Compound; Symmetry; Functional; Ordinary refractive index at 589 nm; Index of refraction for c-polarized light (589 nm)
RbYTe₂; P6₃/mmc; r2SCAN+rVV10 shifted to the HSE06 gap; 2.77; 2.56